Simulation summary

We ran r2SCAN+U on Sr₂NbMoO₆ [Fm3̄m] and found that its net spin moment is 0.00 Bohr magnetons per atom. We ran HSE on FePd₂Cu [I4/mmm] (90° magnetic spiral) and found that its net spin moment is 0.00 Bohr magnetons per atom. When Ag2Al2Te3S [C2] is calculated with HSE06+D3, the net spin moment is 0.00 Bohr magnetons per atom. When CaMo₂O₄ [I4₁/amd] (+2.4% axial strain in the [100] direction) is calculated with HSE, the net spin moment is 0.00 Bohr magnetons per atom. We ran r²SCAN on Sr₂GdO₄ [Pbam] and found that its net spin moment is 0.86 Bohr magnetons per atom. When KSmSe2 [R-3m] (at 1 GPa) is calculated with PBEsol+U, the net spin moment is 1.27 Bohr magnetons per atom. We ran r²SCAN on Ti₄AuIn₃ [P4/mmm] and found that its net spin moment is 0.00 Bohr magnetons per atom. We ran DFT-LDA on helvine (Be₃Mn₄Si₃O₁₂S) (remark: in its own antiferromagnetic order) and found that its net spin moment is 0.00 Bohr magnetons per atom. When NaTlFe₂I₈ [C2/m] is calculated with r2SCAN+U+rVV10, the net spin moment is 0.00 Bohr magnetons per atom. When LiZn₂ScS₄ [Pmn2₁] is calculated with r2SCAN+rVV10, the net spin moment is 0.00 Bohr magnetons per atom. When LiHo₂O₃ [Immm] is calculated with r²SCAN (remark: 4f moments left out), the net spin moment is 0.00 Bohr magnetons per atom. When BiCrSnO₆ [P4₂nm] is calculated with r2SCAN+U, the net spin moment is 0.00 Bohr magnetons per atom. When Cr2HgN [Pmmn] is calculated with HSE, the net spin moment is 1.31 Bohr magnetons per atom. When Cu₂CrGeSe₄ [I4̄2m] is calculated with MS-B86bl, the net spin moment is 0.50 Bohr magnetons per atom. We ran SCAN on FeNi₆Ge [P4/mmm] (-0.8% axial strain in the [001] direction) and found that its net spin moment is 0.79 Bohr magnetons per atom. We ran r²SCAN on Sr₂Ca₃Mg₃ [Immm] and found that its net spin moment is 0.06 Bohr magnetons per atom.